Computed values

Compound	Symmetry	Theory	Result
thallium plutonium tantalum oxide Tl$_2$PuTa$_3$O$_{12}$	R-3m	r2SCAN+U	mean Bader charge on thallium atoms 0.87 e; mean Bader charge on plutonium atoms 2.83 e; mean Bader charge on tantalum atoms 3.07 e; mean Bader charge on oxygen atoms -1.15 e
Ba2Mg6Sn3	P-62m	r²SCAN	G 26.8 GPa; E 64.6 GPa; Poisson's ratio 0.21; calculated density 3.94 g/cm³; inverse volume compressibility 36.7 GPa; universal anisotropy index A^U 0.05